Calculated properties

| compound | symmetry | case | method | frequency below which heat is carried in 100 nm grains (50%) [cm-1] | frequency below which heat is carried in 100 nm grains (90%) [cm-1] |
|---|---|---|---|---|---|
| WYN₃ | R3c, rhombohedral | temp. 600 K | r²SCAN | 83 | 353 |
| MnMg₂AsO₆ | P1, triclinic | temp. 600 K | r²SCAN+U | 118 | 289 |
| Ir4Si5 | P21/m | at 600 K | r²SCAN | 71 | 146 |
| tetragonal TlSe | I4/mcm | at 300 K | r²SCAN+rVV10 | 34 | 84 |
| CaAl2O4 | P21/c | at 600 K | r²SCAN | 77 | 551 |
| sillenite-type VBi₁₂O₂₀ | - | temp. 300 K | r²SCAN+U | 27 | 218 |
| CoLa₂Ba₂Te₂O₁₂ | R3̄, rhombohedral | temp. 300 K | r²SCAN+U | 55 | 180 |
| Sc₅AgSe₈ | F4̄3m, cubic | temp. 600 K | r²SCAN+rVV10 | 38 | 125 |
| spinel Sc₂ZnSe₄ | - | temp. 600 K | r²SCAN | 52 | 141 |
| rhombohedral neodymium aluminate | - | temp. 600 K | r²SCAN | 263 | 562 |
| TiPb₁₅O₁₇ | Pmm2, orthorhombic | temp. 300 K | r²SCAN+rVV10 | 45 | 287 |
| MnBaAsO₆ | P312, trigonal | temp. 300 K | r²SCAN+U | 68 | 189 |
| PtSeS | C2/m, monoclinic | temp. 300 K | r²SCAN+rVV10 | 80 | 141 |
| MnZnF₆ | P3̄1c, trigonal | temp. 300 K | r²SCAN+U | 72 | 213 |
| ScRbS₂ | R3̄m, rhombohedral | temp. 300 K | r²SCAN | 90 | 245 |
| Cr₁₂Ga₂Zn₃S₂₄ | I4̄m2, tetragonal | temp. 600 K | r²SCAN | 70 | 144 |